1. chromium cobalt thallium selenide (CrCo3Tl2Se4) (No. 115): rev-vdW-DF2 (remark: doubtful; another spin order may be lower) net magnetic moment 3.73 μB per formula unit
2. cobalt aluminum silicide (Co2AlSi) (No. 71): HSE06 (remark: another spin order may be lower) net magnetic moment 1.44 μB per formula unit